DFT results

[optB86b-vdW] cubic lanthanum aluminium oxide: volume of the unit cell = 54.46 Å³, number of atoms in the cell = 5